| formula | symmetry | system | functional | result |
|---|---|---|---|---|
| rhombohedral RuAgCl$_6$ | #148 | - | HSE06 | calculated smallest valence-to-conduction band separation at the same k-point 1.03 eV |
| kuznetsovite (Hg$_3$AsO$_4$Cl) | - | - | r2SCAN | E above hull 0.0 meV/atom; cohesive energy 2.75 eV/atom; mass per unit volume 8.50 g/cm^3; E$_{form}$ (SOC) -0.865 eV/atom |
| orthorhombic GeC | #44 | on the lattice of SiC | vdW-DF2 | calculated band gap E$_g$ 0.00 eV |
| tetragonal Pd$_3$MnLa$_2$Sb$_4$ | #115 | - | r2SCAN | ⟨V$_{Bader}$⟩(La) 23.7 Å^3; ⟨V$_{Bader}$⟩(Mn) 15.0 Å^3; ⟨V$_{Bader}$⟩(Pd) 21.7 Å^3; ⟨V$_{Bader}$⟩(Sb) 26.2 Å^3 |
| NaFe2(HPO4)(PO4) | P-1 | at 300 K | r2SCAN+U | median heat-carrier MFP 11 nm; median speed of heat-carrying phonons 2.4 km s⁻¹; median τ$_{ph}$ (heat carriers) 4.5 ps |
| Cmcm ZrSi2(010) on I4/mcm TlInTe2(110), fit 2 | - | - | r2SCAN+rVV10 | shortest interatomic distance across the interface 2.86 Å |
| tetragonal Al$_2$SbAs | #122 | Ni atom occupying an Al lattice site | r2SCAN+rVV10 with HSE06 band edges | FWHM at 300 K of the luminescence from electron capture by a centre of charge 0 0.21 eV |
| tetragonal Cu$_3$La$_4$O$_4$S$_4$ | #121 | - | r2SCAN | average volume per atom 17.8 A^3/atom |